Compound & Space group & System & Functional & Remark & Result \\
\hline
beta-Ga2O3 & C2/m & C on O's site next to Sn on Ga's site & r2SCAN meta-GGA & C_O–Sn_Ga(+5) may not be converged & metastable transition level above valence band (+5/+4) 1.54 eV \\
ordered Hf0.5Zr0.5O2 & Pc, monoclinic & hydrogen interstitial defect next to an aluminum substitutional on hafnium, long-range-ordered alloy & HSE06 hybrid DFT & - & metastable transition level above valence band (0/-1) 5.43 eV; metastable transition level below conduction band (0/-1) 0.15 eV; metastable transition level above valence band (-1/-2) 3.38 eV; metastable transition level below conduction band (-1/-2) 2.21 eV \\
cubic Y2O3 & - & native oxygen interstitial next to a germanium substitutional on yttrium & HSE06 hybrid DFT & Ge_Y–O_i(-1) is lower with its parts further apart & metastable transition level above valence band (0/-1) 1.67 eV; metastable transition level below conduction band (0/-1) 3.99 eV; metastable transition level above valence band (-1/-2) 4.28 eV; metastable transition level below conduction band (-1/-2) 1.38 eV \\
HfO2 & Pca21 & Sr on Hf's site next to Ta on Hf's site & r2SCAN meta-GGA & some electrons of Sr_Hf–Ta_Hf(-4) may be the host's own & metastable transition level above valence band (-3/-4) 4.51 eV \\
zinc-blende ZnSe & F-43m, cubic & hydrogen interstitial defect next to a zinc vacancy defect & HSE06 hybrid DFT & the host may rearrange around v_Zn–H_i(+1) & metastable transition level above valence band (+1/0) 0.31 eV; metastable transition level below conduction band (+1/0) 2.11 eV \\
A-type La2O3 & - & lanthanum vacancy defect next to a silicon substitutional on lanthanum & HSE06 hybrid DFT & the host may rearrange around Si_La–v_La(+1); the host may rearrange around Si_La–v_La(0); Si_La–v_La can rearrange into a lower defect & metastable transition level above valence band (+1/0) 1.37 eV; metastable transition level below conduction band (+1/0) 3.93 eV \\
MgO & Fm-3m & Ga on Mg's site next to Ti on Mg's site & PBE0 & - & metastable transition level above valence band (+1/0) 5.97 eV; metastable transition level above valence band (0/-1) 5.93 eV \\
zinc-blende CdTe & - & arsenic substitutional on tellurium next to an arsenic substitutional on tellurium & r2SCAN meta-GGA & the host may rearrange around As_Te–As_Te(0); a lower state of As_Te–As_Te(+1) may be missing & metastable transition level above valence band (+1/0) 0.15 eV \\
rutile TiO2 & - & hydrogen interstitial defect next to a magnesium substitutional on titanium & HSE06 hybrid DFT & sensitive to the host's soft mode; the host may rearrange around Mg_Ti–H_i(+1) & metastable transition level above valence band (+1/0) 0.72 eV; metastable transition level below conduction band (+1/0) 2.66 eV \\
θ-Al2O3 & C2/m, monoclinic & hydrogen interstitial defect next to a hydrogen interstitial defect & HSE06 hybrid DFT & - & metastable transition level above valence band (-1/-2) 3.59 eV; metastable transition level below conduction band (-1/-2) 2.98 eV \\
cubic ZnTe & - & hydrogen interstitial defect next to a tellurium vacancy defect & r2SCAN meta-GGA & v_Te–H_i can rearrange into a lower defect & metastable transition level above valence band (+1/0) 1.61 eV \\
InGaZnO4 & P2/m, monoclinic & hydrogen interstitial defect next to a gallium vacancy defect, long-range-ordered alloy & HSE06 hybrid DFT & the host may rearrange around v_Ga–H_i(0) & metastable transition level above valence band (0/-1) 1.20 eV; metastable transition level below conduction band (0/-1) 1.78 eV \\